DFT results

Within PBEsol, tetragonal Ba3 S7 Zr2 in P42/mnm, no. 136 is found to have a formation energy per atom of -1.94 eV atom⁻¹.
Within HSE06, interstitial H (H_i) in trigonal barium zinc niobate in P-3m1, no. 164 is found to have a trap level E_t − E_v (+/0) of 3.99 eV, a trap depth E_c − E_t (+/0) of 0.36 eV, a trap level E_t − E_v (0/−) of 4.29 eV and a trap depth E_c − E_t (0/−) of 0.06 eV.
tetragonal strontium zirconate in I4/mcm, no. 140 (at 6 GPa) was studied in r2SCAN, where its theoretical direct gap E_g,dir equals 4.372 eV.
Negative charge carriers (e⁻) in tetragonal gallium vanadate in I-4, no. 82 was studied in r2SCAN + spin-orbit coupling, where its thermopower at 600 K for a doping level of 1e+18 cm⁻³ equals -683 μV K⁻¹, its thermopower at 600 K for a doping level of 1e+19 cm⁻³ equals -485 μV K⁻¹, its thermopower at 600 K for a doping level of 1e+20 cm⁻³ equals -290 μV K⁻¹ and its thermopower at 600 K for a doping level of 1e+21 cm⁻³ equals -119 μV K⁻¹.
triclinic C20H19N in P-1, no. 2 was studied in r2SCAN+rVV10 shifted to the HSE06 gap, where its absorption threshold for vertical transitions at α = 1 μm⁻¹ equals 4.01 eV, its theoretical absorption onset relative to the band gap equals 0.02 eV, its absorption threshold for vertical transitions at α = 10 μm⁻¹ equals 4.02 eV, its optical absorption coefficient for vertical transitions at a wavelength of 589 nm equals 0.00 per μm and its theoretical maximum power conversion efficiency of a 0.5 μm thick solar cell from direct absorption equals 0.0 %.
Within r2SCAN + spin-orbit coupling, rhombohedral ordered SrTe0.5S0.5 in R-3m, no. 166 is found to have an intrinsic electrical conductivity in the a direction divided by the relaxation time at 900 K of 0.00011 ×10¹⁸ per Ω m s and an intrinsic electrical conductivity in the c direction divided by the relaxation time at 900 K of 7.7e-05 ×10¹⁸ per Ω m s.
monoclinic Ba1 F8 Hg2 in C2, no. 5 was studied in r2SCAN shifted to the HSE06 gap, where its theoretical absorption onset relative to the band gap equals 0.08 eV, its absorption threshold for vertical transitions at α = 10 μm⁻¹ equals 2.33 eV, its optical absorption coefficient for vertical transitions at a wavelength of 589 nm equals 0.00 per μm and its theoretical maximum power conversion efficiency of a 0.5 μm thick solar cell from direct absorption equals 6.5 %.
Within r2SCAN+rVV10, monoclinic Na3 Pu1 Te6 Ti2 in C2/m, no. 12 is found to have a formation energy per atom of -1.09 eV atom⁻¹.